DFT results

## Zn₃Sr₄Ge in Pmm2, (001) face
r2SCAN results
remark: on the second side of (001), next to Sr and Zn
barrier to splitting gaseous N2 in r2SCAN: 0.45 eV
energy of N2's fragments side by side in r2SCAN: -1.64 eV